Within strained cells' levels (r²SCAN, without spin-orbit coupling), Na5InS4 (P21/m) is found to have an electron deformation potential of 1.2 eV.